DFT results

phonons at Γ and the response to a field (r2SCAN) predicts that YCuS2 (Pnma) has a static dielectric constant εs (AMSET input) of 14.4 and an effective polar-optical-phonon (POP) energy of 36 meV.